Computed values

Within r²SCAN, KSbO₃ (#199) is found to have a net magnetic moment of 0.00 μB/formula unit. Within r²SCAN, the gallium chromium nitride Ga₃₅CrN₃₆ (#8) (remark: the magnetic order is undecided) is found to have a magnetic moment per formula unit of 3.00 μB. Within HSE, FeB2O4 (C2/c) is found to have a magnetic moment of 0.00 μB per formula unit. Within r²SCAN, La₄Si₂Bi (#139) is found to have a net magnetic moment of 0.88 μB/formula unit. Within r²SCAN, Pd3AuS4 (P42/m) is found to have a magnetic moment of 0.00 μB per formula unit. Within r²SCAN, the barium manganese oxide Ba₆Mn₅O₁₃ (#5) is found to have a magnetic moment of 0.00 μB/formula unit. Within HSE, LiTiPtGa (F-43m) is found to have a total magnetic moment of 0.00 μB/formula unit. Zr3C2Bi (P63/mmc) was studied in r²SCAN, where its magnetic moment per formula unit equals 0.00 μB.